First-principles data

Calculations on Co(i) in rock-salt magnesium oxide (in the growth that favours it most) with r2SCAN with HSE06 band edges (remark: further charges may be stable) yield an E_f(q = +2, E_F = E_VBM) of 1.91 eV, an E_f(q = +1, E_F = E_VBM) of 4.64 eV, an E_f(q = 0, E_F = E_VBM) of 9.46 eV and an E_f(q = -1, E_F = E_VBM) of 15.72 eV.

Calculations on F(O) in bismuth vanadate (space group Pbcn, no. 60) (site 8d at 0.15 0.31 0.04, in the growth that favours it most) with r2SCAN with HSE06 band edges yield an E_f(q = +1, E_F = E_VBM) of -2.20 eV and an E_f(q = 0, E_F = E_VBM) of 0.34 eV.